First-principles data

compound & symmetry & system & theory & result \\
\hline
tetragonal USiSe & #139 & - & DFT (r2SCAN) & theoretical band gap 0.0 eV \\
trigonal NbAlCN & #156 & Hf$_\text{Nb}$ (next to 1 C and 4 N), site fraction 1/12 & DFT (r2SCAN) & density of electronic states g(E) within roughly 0.4 eV on either side of the Fermi level 0.166 states/eV per atom \\
cubic Cs$_{3}$TeO$_{4}$F & #215 & (111) in-plane biaxial strain of +3%, no out-of-plane cell relaxation & WC & theoretical direct gap E$_{g}$,dir 3.238 eV \\
tetragonal CuBaSeF & #129 & electrons as charge carriers & HSE06+SOC & absolute Seebeck coefficient S(T = 600 K) at doping level N = 1e+18 cm⁻³ -500 uV/K; absolute Seebeck coefficient S(T = 600 K) at doping level N = 1e+19 cm⁻³ -304 uV/K; absolute Seebeck coefficient S(T = 600 K) at doping level N = 1e+20 cm⁻³ -134 uV/K \\
cubic Rh$_{2}$AgTe$_{4}$ & #227 & - & r2SCAN+rVV10 & unscreened intraband plasma energy 2.69 eV; position of the lowest plasmon resonance 17.52 eV; total solar absorptance of an opaque surface 54 %; visible light transmittance of a 10 nm film 27 %; average interband dielectric loss factor ε″ over the 800–2500 nm band 16 \\
orthorhombic Mg$_{6}$YCa & #38 & - & DFT (r2SCAN) & principal component of the electric field gradient at the calcium site -0.64 ×10²¹ V/m²; calcium electric field gradient (EFG) asymmetry parameter 0.90; absolute value of eQV_zz/h at the calcium nucleus 0.633 MHz; highest nuclear quadrupole resonance frequency of calcium 0.124 MHz; principal component of the electric field gradient at the yttrium site 4.19 ×10²¹ V/m²; yttrium electric field gradient (EFG) asymmetry parameter 0.24 \\
orthorhombic ordered Mo$_{0.5}$W$_{0.5}$Te$_{2}$ & #25 & - & hybrid DFT (HSE06) & theoretical band gap 1.4 eV \\
Zn3MoN4 & Pmn21 & V substituting for Mo, 1 in 4 & DFT-PBEsol & theoretical largest eigenvalue gap in the neighborhood of the Fermi level 2.076 eV; theoretical energy separation between the highest filled and lowest empty states 0.000 eV \\